Calculated properties

Formula	Symmetry	Theory	Average distance from the Sc site to its 6 nearest neighbors [Å]
ScSbF6	No. 12	PBEsol	2.015